DFT results

crystal	symmetry	functional	result
Ga3LuO6	P2_1/c	r²SCAN	volume of the conventional unit cell 469.6 Å³; number of atoms in the cell 40
CsAcC2O6	C2/c	r²SCAN	conventional cell volume (Z = 4) 669.2 Å³; volume per atom 16.73 Å³
Hf2SrBaO6	P4/mmm	PBEsol	volume of the unit cell 140.0 Å³; number of formula units Z 1
SnAg2S2Te	Imm2	HSE06	cell volume (12 atoms) 331.0 Å³; volume per atom 27.59 Å³
Y2Se3	R-3c	r²SCAN	volume of the conventional unit cell (hexagonal axes, Z = 6) 866.1 Å³
TiRh2NiB	P4/mmm	HSE06	conventional cell volume (5 atoms) 62.61 Å³; volume per atom 12.52 Å³
GaHf2	I4/mcm	PBEsol	cell volume V (12 atoms) 231.6 Å³
TiSrF5	C2/c	r2SCANh	unit cell volume 460.5 Å³; number of formula units Z 4; volume per atom 16.45 Å³
ordered Y3ZnAl0.5In1.5	I4mm	PBEsol	cell volume 571.3 Å³; number of atoms in the cell 24
C6H4ClN3	Fdd2	r2SCAN+rVV10	conventional cell volume (224 atoms) 2491 Å³; volume per atom 11.12 Å³
ZrBa2GeO6	P4/mmm	PBEsol	cell volume V (10 atoms) 131.7 Å³
RbPbNb3MoO12	R3m	r²SCAN	unit cell volume (hexagonal axes) 760.9 Å³; number of formula units Z 3
AuAg3La	Imm2	r²SCAN	unit cell volume (Z = 2) 218.0 Å³
HfMoSi	Pnma	PBEsol	volume of the conventional unit cell (Z = 4) 194.0 Å³; volume per atom 16.17 Å³
Ge8S3Se4Te	R3m	PET-MAD-S 1.6 (machine-learned potential)	cell volume V (hexagonal axes) 1116 Å³; number of formula units Z 3
ZrPbO3	I4/mcm	PET-MAD-S 1.6+D3(BJ) (machine-learned potential)	unit cell volume (Z = 4) 280.0 Å³
PdNiBa2O5	C2/m	r2SCAN+U	unit-cell volume 529.6 Å³; number of formula units Z 4
Al4CoHf2	Cm	PET-OMat-S (machine-learned potential)	volume of the conventional unit cell (Z = 2) 234.2 Å³; volume per atom 16.73 Å³
Cu2SrLi2N2	I4_1/amd	r²SCAN	cell volume V 376.6 Å³; number of atoms in the cell 28
ordered Cs0.75Li0.25Pb	Cmcm	PBE	unit-cell volume (32 atoms) 1571 Å³
CaB6	Pm-3m	PBE	unit cell volume 71.21 Å³; number of atoms in the cell 7
Li3H3O2	I4/mmm	rev-vdW-DF2	cell volume 127.8 Å³; number of formula units Z 2
Ga2In2Au4Sr3	P-3m1	r²SCAN	cell volume V (11 atoms) 283.7 Å³; volume per atom 25.79 Å³
Sn2YAl	I4/mmm	HISS	cell volume (8 atoms) 186.7 Å³